Computed values

Lu2O4 (C2/m, #12) was studied in first-order quasi-harmonic phonons in HSE06 (with r2SCAN's k-mesh correction), where its mean linear thermal expansion at 300 K by HSE06 equals 7.5 10⁻⁶/K, its mean linear thermal expansion from 300 to 1000 K by HSE06 equals 8.7 10⁻⁶/K, its mean Grüneisen parameter at 300 K by HSE06 equals 1.38, its thermal pressure coefficient at 300 K by HSE06 equals 3.67 MPa/K, its Reuss bulk modulus at 300 K by HSE06 equals 161.4 GPa and its heat capacity at constant pressure at 300 K by HSE06 equals 118.8 J/(mol K).
Within first-order quasi-harmonic phonons in HSE06+D3 (with r2SCAN's k-mesh correction), HgBi2O4 (C2/m, #12) is found to have a mean linear thermal expansion at 300 K by HSE06 of 13.6 10⁻⁶/K, a mean linear thermal expansion from 300 to 1000 K by HSE06 of 14.2 10⁻⁶/K, a mean Grüneisen parameter at 300 K by HSE06 of 0.75, a thermal pressure coefficient at 300 K by HSE06 of 1.58 MPa/K, a Reuss bulk modulus at 300 K by HSE06 of 35.1 GPa and a heat capacity at constant pressure at 300 K by HSE06 of 149.1 J/(mol K).